Simulation summary

With r2SCAN meta-GGA, we obtain for Mg4Pd2Ag3 (No. 164) an E_f of -0.38 eV/atom.
Calculations on CuAu2InO6 (No. 15) with r²SCAN+U+rVV10 yield an E above hull of 64 meV per atom, a theoretical density of 8.75 g/cm^3 and a heat of formation with spin-orbit effects included of -0.721 eV/atom.
With HSE06 hybrid DFT, we obtain for Ca on Al's site next to Ca on Al's site in alpha-Al2O3 (R-3c) (remark: the host may rearrange around Ca_Al–Ca_Al(+2)) a net magnetic moment of the defect with charge +2 of 2 Bohr magnetons.
Calculations on Tl2CuNpCl8 (No. 10) with r²SCAN+rVV10 yield a hole effective mass mh* at 8° from the (100) normal of 1.7 m0, a mh* (8° from c) of 5.0 m0 and an effective hole mass parallel to b of 5.5 m0.
With r2SCAN meta-GGA, we obtain for MnCo3Pt4 (No. 51) a Bader partial charge averaged over Mn sites of 0.99 e, a Bader partial charge averaged over Co sites of 0.54 e and a Bader partial charge averaged over Pt sites of -0.65 e.
With the study of adsorption in HSE06+D4 (starting from r²SCAN's structures), we obtain for the MoGeAs(20-1) surface (No. 12) a HSE06-D4 adsorption energy of CO of -1.39 eV.
With r2SCAN meta-GGA, we obtain for a neutral germanium monovacancy in Ti4GeSi3 (No. 11) (Ge-rich growth conditions) a ΔEf without atomic relaxation of 2.75 eV.
With r2SCAN meta-GGA, we obtain for Y3Mg3PdPt2 (No. 189) a real relative permittivity (n² − k²) at 633 nm of -4.6 and a dielectric loss factor ε″ at 633 nm wavelength of 16.
With r²SCAN+rVV10, we obtain for a cubic FeNi3(110)/B1 MgO(100) stack a minimum distance across the interface d_min of 2.15 Å and an interface dipole of 1.54 eV.
With HSE06+SOC, we obtain for a Si0.34375Ge0.65625/Ge heterostructure, (001) orientation, at the in-plane lattice constant of Ge a conduction band offset Ec(Ge) − Ec(Si0.34375Ge0.65625) of 0.179 eV, a valence band offset Ev(Si0.34375Ge0.65625) − Ev(Ge) of -0.201 eV, a calculated band gap of Si0.34375Ge0.65625 of 0.737 eV and a calculated band gap of Ge of 0.716 eV.
Calculations on the V4MoFe(100) surface (No. 123) (terminated by half a layer of V2Mo over V2Fe) with r2SCAN meta-GGA yield a surface energy of 2.98 J/m².
Calculations on C on O's site in PdSe2O5 (C2/c) (site 8f at 0.13 0.23 0.51, in equilibrium with the phases into which the crystal would decompose) with r²SCAN+rVV10 with HSE06 band edges (remark: further charges may be stable) yield a defect formation energy of the 0 charge state for EF at the valence band edge of 4.30 eV and a defect formation energy of the -2 charge state for EF at the valence band edge of 10.73 eV.
Calculations on NbVZn4 (No. 216) with r2SCAN meta-GGA yield a Nb atomic magnetic moment μ(Nb) of -0.65 Bohr magnetons and a V atomic magnetic moment μ(V) of 1.53 Bohr magnetons.
With r²SCAN+rVV10, we obtain for a MgCu2-type ZrW2(111)/orthorhombic Si2N2O(110) stack (remark: this method failed a lab check: work of separation) a work of separation (WoS) of 3.08 J/m².
Calculations on TaCoAl (No. 63) with r2SCAN meta-GGA yield a maximum local spin magnetic moment μ_spin within a sphere of 1.13 Bohr magnetons.
Calculations on V5Pd (No. 65) (pressure: 1.5 GPa) with MEAM (force field) (remark: doubtful: it relaxed to a cell whose proportions differ from the given one's by over 8%; without LO-TO splitting) yield an ω_max(Γ) of 291 1/cm.
With r2SCAN meta-GGA, we obtain for AgZnGa6 (No. 12) a resistivity–mean free path product along the worst axis of 15.2 ×10⁻¹⁶ Ω m².
Calculations on ThNi2P2 (No. 139) with r2SCAN meta-GGA yield a theoretical density of 8.85 g/cm^3, a cohesive energy Ec of 5.45 eV/atom and an electronic DOS g(EF) of 0.554 per eV per atom.
With r2SCAN meta-GGA, we obtain for Mg2ZrSn (P4/mmm) an absorption cross section per unit volume of a small sphere in water from 400 to 700 nm of 16 μm²/μm³ and an absorption cross section per unit volume of a small sphere in water from 700 to 1350 nm of 6.4 μm²/μm³.
With r2SCAN meta-GGA, we obtain for Zn2Ga5 (C2/c) a principal EFG component Vzz at the Zn site of -2.70 ×10²¹ V/m², an asymmetry parameter of the electric field gradient at Zn of 0.84, a Zn NQCC (absolute value) of 7.97 MHz and a highest-frequency Zn NQR line of 2.17 MHz.
With r2SCAN meta-GGA, we obtain for MoPd6Cu (No. 123) a CIELAB lightness L* of 86, a CIELAB red-green coordinate a* of 1, a yellowness (b*) of 0.00 and a C* of 1.
With vdW-DF-C09, we obtain for MgZnO2 (No. 59) (pressure: 8 GPa) a calculated band gap of 2.68 eV. As measured, Mg0.5Zn0.5O (alloy) has a band gap of 4.5 eV (film, metastable solid solution).
Calculations on RbEuO2 (No. 166) (T = 300 K) with r2SCAN meta-GGA yield a cubic force at classical thermal amplitudes (% of harmonic) of 18, a 4ph percentage of the scattering rate of heat-carrying modes of 13 and a coherences' conductivity κC as a percentage of total lattice thermal conductivity of 2.
Calculations on Ca4Rh2NiPdZn2 (Cm) with HSEsol yield a DOS within ~0.4 eV of EF of 0.318 states/eV per atom.
With r2SCAN meta-GGA, we obtain for CaZn2IrO6 (No. 15) an electron DOS effective mass of 3.7 m0, an effective density of states at the conduction band edge at 300 K of 1.8e+20 cm⁻³, an energy distance to the next-lowest conduction band with the same spin orientation of 0.17 eV, an effective hole mass of 2.2 m0, a density of states effective mass of holes of 2.6 m0 and a Nv at 300 K of 1e+20 cm⁻³.
Calculations on Chevrel phase CdMo6Se8 with r2SCAN meta-GGA yield an average volume per atom of 21.0 Å3/atom.
With r²SCAN+D3(BJ), we obtain for KHBr2 (No. 166) an E_f of -1.25 eV/atom.
Calculations on a two-dimensional crystal of HfZrS2Se2 (No. 12) (1L) with r²SCAN+D3(BJ) yield a cleaving energy of 0.33 J/m².
Calculations on holes in the valence band of CaZn2N2 (No. 164) with HSE06+SOC yield a peak relaxation-time-normalized power factor at 300 K with S at least 100 μV K⁻¹ in absolute value of 8.4 ×10¹⁰ W/(m K² s).
With RPA@r²SCAN, we obtain for hexagonal Y2O3 (No. 164) an E_f of -3.86 eV/atom. Experiment gives Y2O3 (Ia-3) a formation enthalpy of -1905.3 kJ/mol (298 K).
Calculations on La3RhZn3Sn2 (No. 189) with BLYP (remark: doubtful: it includes the strain energy of another functional's geometry) yield an E_f of -0.58 eV/atom.
With DFT (PBEsol), we obtain for Ti4MoPd3 (No. 123) an average volume per atom of 15.3 Å3/atom.